Q: What does r²SCAN give for Ge2Mg6Si (Immm)?
A: The shear modulus is 50 GPa and the Young's modulus is 116 GPa.

Q: What does r2SCAN+rVV10 give for CoNb2S6 (P-1) (at a temperature of 600 K)?
A: The frequency below which heat is carried in 100 nm grains (50%) is 85 cm-1 and the frequency below which heat is carried in 100 nm grains (90%) is 204 cm-1.

Q: What does HSE give for CsNp2S5 (Immm)?
A: The computed band gap is 0.26 eV.

Task: estimate the r2SCAN+U result for Bi2FeO6Y (R3) (at a temperature of 300 K).
Answer: frequency below which heat is carried in 100 nm grains (50%) 47 cm-1 and frequency below which heat is carried in 100 nm grains (90%) 206 cm-1

Q: What does DFT-LDA give for H2Rb2Se (C2/c) (remark: without LO-TO splitting)?
A: The top optical phonon is 3731 cm-1.

Task: estimate the HSE12 result for Ag3Al3Ba2SrY3 (Imm2) (using the Ba2SrY3Ag3In3 cell parameters).
Answer: computed band gap 0.00 eV

Q: What does r2SCAN+rVV10 shifted to the HSE06 gap give for C28H40O2 (P-1)?
A: The computed onset above band gap is 0.12 eV and the onset of direct absorption at 10 per μm is 2.13 eV.

Task: estimate the r²SCAN result for In4IrPdSr2 (Amm2).
Answer: nearest neighbours (Ir–In) 2.77 Å, nearest neighbours (Pd–In) 2.80 Å, nearest neighbours (Sr–Ir) 3.05 Å and nearest neighbours (Sr–Pd) 3.05 Å

Task: estimate the r2SCAN+rVV10 with HSE06 band edges result for rhombohedral bismuth (01-12) deposited on cubic cesium fluoride (100) (remark: this method failed a lab check: a barrier's change between two metals on one substrate).
Answer: electron barrier 4.11 eV and hole barrier 3.23 eV

Q: What does r2SCAN+rVV10 with HSE06 band edges give for an orthorhombic lanthanum ferrite (100)/tetragonal AlGaAs2 (112) [zincblende (110)] heterostructure?
A: The valence offset (film less substrate) is -2.64 eV and the conduction offset (film less substrate) is -0.731 eV.

Task: estimate the r2SCAN shifted to the HSE06 gap result for Cl8HgLi3Na3 (R-3m).
Answer: refractive index at long wavelengths 1.72, electronic permittivity 2.96, refractive index at 589 nm 1.75, birefringence at long wavelengths 0.015, birefringence at 589 nm 0.017 and Abbe number 35

Q: What does r²SCAN give for Ge2Mn3V3 (Pmm2)?
A: The volume is 12.1 Å³/atom.

Task: estimate the r²SCAN result for B2Pt5 (C2/c).
Answer: states at the Fermi level 0.37 per eV per atom

Task: estimate the r²SCAN result for B4TaV2 (Immm).
Answer: volume 9.1 Å³/atom

Q: What does r²SCAN give for LaMgSi2 (I41/amd)?
A: The phonon energy below which half of the resistivity at 77 K lies is 18 meV.

Task: estimate the r2SCAN with HSE06 band edges result for substitutional copper on the beryllium site in BeSeO3·H2O (P212121).
Answer: unpaired electrons (charge +1) 2, unpaired electrons (charge 0) 1, unpaired electrons (charge -1) 0.00, unpaired electrons (charge -2) 1 and unpaired electrons (charge -3) 0.00

Task: estimate the N12 result for a thin (11-20)-oriented layer of CF2Y2 (~7 Å thick, indexed on the ordered crystal's axes, outermost Y replaced by Sc).
Answer: ionization energy 3.70 eV

Task: estimate the r2SCAN + spin-orbit coupling result for Ba2Ca2BiAsO (I4mm) (remark: The undoped crystal's own electrons and holes change the coefficient by 10 μV/K or more up to 10¹⁹ per cm³ at 600 K and up to 10¹⁹ at 900 K, and the second set's often at heavier doping and lower temperature too. Those values hang on the gap, and on giving electrons and holes the same relaxation time. r2SCAN usually makes a gap too narrow. HSE06 gives these bands a gap of 0.39 eV).
Answer: undoped carriers of each sign (300 K) 4.2e+16 per cm³, undoped carriers of each sign (600 K) 1.4e+18 per cm³ and undoped carriers of each sign (900 K) 6.6e+18 per cm³

Q: What does r²SCAN give for NbSb (Cmcm)?
A: The bulk modulus is 136 GPa.

Task: estimate the CHGNet 0.3.0 (machine-learned potential) result for BrCl4InK4 (Cm) ((001) in-plane biaxial strain of +2.4%).
Answer: energy relative to the unstrained cell 2.650 meV/atom and mean in-plane stress, positive in tension 0.503 GPa

Task: estimate the GGA-PBEsol result for FRuS (P3m1).
Answer: density of states within about 0.2 eV of the Fermi level 0.882 states/eV per atom, mean Fermi velocity 1.498 10⁵ m/s, spin polarisation near the Fermi level -27.17 % and largest spin moment on one atom 0.336 μB

Q: What does r²SCAN give for CsLaS2 (R-3m)?
A: The bulk modulus is 39 GPa.

Task: estimate the r²SCAN result for an AsGeNb(001) slab (P4/nmm).
Answer: surface energy 0.98 J/m2

Q: What does B3LYP give for GdSi (Pnma)?
A: The energy of formation is -0.71 eV/atom.